First-principles data

## MnFe3 (Pm-3m)
LDA+SOC results
remark: doubtful
total magnetic moment per atom: 0.7 μ_B/atom

## SrMgAu (P4/nmm)
r²SCAN results
CIELAB lightness L*: 86
color coordinate a*: 1
CIELAB b* (+ yellow, − blue): 0.00
CIELAB chroma C*: 1

## BaSbO(BO3) (Pnma), vacancy on the O sublattice (V_O), 4c site (0.41, 0.25, 0.58)
r2SCAN with HSE06 band edges results
remark: further charges may be stable
transition level (2+/0) above Ev: 2.45 eV
transition level (2+/0) below Ec: 2.38 eV

## P4/nmm LiOH(001) on Fd-3m C(100)
r2SCAN+rVV10 results
ideal work of separation: 0.309 J/m^2
minimum atom–atom distance between film and substrate: 2.51 Å
interface dipole: -0.586 eV

## Ge3C5 (Cm)
GFN1-xTB (tight binding) results
orientationally averaged effective hole mass (harmonic average): 0.606 m0
maximum zone-centre phonon frequency ω_max of the modelled cell: 894.2 cm^-1

## SrCa2InO (P4/mmm)
r2SCAN+rVV10 results
principal EFG component Vzz at the O site: -0.43 ×10²¹ V/m²
oxygen electric field gradient (EFG) asymmetry parameter: 0.00
magnitude of the O quadrupole coupling constant: 0.266 MHz
highest-frequency O NQR line: 0.080 MHz

## BaAu2Zn (Pnma)
r²SCAN results
cell volume per atom: 24 Å³/atom

## MnRh5Zn2 (I4/mmm)
r²SCAN results
heat of formation: -0.3 eV per atom

## La5Zn2Bi (I4/mcm)
r²SCAN results
net magnetization: 0.028 T
spin polarization at EF: -19 %

## MgRh2Pt (Imma)
r²SCAN results
number of 4d electrons per rhodium atom in filled states: 8.4
EF-referenced center of mass of the occupied Rh 4d partial DOS: -2.54 eV
number of 5d electrons per platinum atom in filled states: 9.0
EF-referenced center of mass of the occupied Pt 5d partial DOS: -3.64 eV

## AgRuF6 (R-3)
r²SCAN results
nearest-neighbour bond length d(Ru–F): 1.88 Å
nearest-neighbour bond length d(Ag–F): 2.38 Å

## La3RuGa2 (Pnma)
r²SCAN results
nearest-neighbour bond length d(La–Ru): 2.63 Å
nearest-neighbour bond length d(Ru–Ga): 2.65 Å